| Compound | Symmetry | System | Functional | Lowest q = 0 optical phonon frequency ν_opt (minus sign if imaginary) [1/cm] |
|---|---|---|---|---|
| cubic ScTiAl4 | F-43m | lattice fixed to that of ScHfAl4 | PET-OMat-S (machine-learned potential) | 138.4 |
| stannite Cu2ZnSiTe4 | - | uniaxially strained by +1.5% along [110], zero transverse strain | PET-OMAD-S (machine-learned potential) | 52.29 |
| ZnHgSeTe | Pmm2 | - | GGA-PBEsol | 27.23 |
| tetragonal MgCeSn | I4/mmm | - | GGA-PBEsol | 61.45 |